Computed values

LaCuOS [P4/nmm, No. 129] by Boltzmann equation in r2SCAN → average phonon broadening relative to mode frequency at 300 K from the BTE with the r2SCAN functional 13.13 %